Calculated properties

HSE06+D3 gives (C₂H₁₀N₂)(Br₂)Br₂ (C2/c, #15) a unit cell volume (72 atoms) of 925.2 Å³.
DFT-LDA predicts that LaO₂ (C2/m, #12) has a unit cell volume (Z = 4) of 176.9 Å³ and a volume per atom of 14.74 Å³.
PET-OMAD-S (machine-learned potential) predicts that HfWO₄ (Pmn2₁, #31) has a unit cell volume (12 atoms) of 141.6 Å³.
DFT (r2SCAN) predicts that LaRh₂SnGe (P4/nmm, #129) has a unit cell volume of 200.0 Å³ and a number of formula units Z of 2.
PET-MAD-S 1.6 (machine-learned potential) gives Ca₂MgAl₆C₆ (P3̄1m, #162) a unit cell volume (15 atoms) of 189.0 Å³.
DFT (PBE) gives NaMn2Br6 (C2/m) a unit cell volume (18 atoms) of 529.2 Å³ and a volume per atom of 29.40 Å³.
DFT (r2SCAN) gives La6Zr3O2 (I4/mmm) a unit cell volume (22 atoms) of 628.2 Å³.
r2SCAN+rVV10 gives Zr2N2Se (P63/mmc) a unit cell volume of 152.2 Å³ and a number of atoms in the cell of 10.